r2SCAN+U run on GaFeF5 in C2/m, #12 finished: mean-field ordering temperature = 7.3 K, θ_CW = -10 K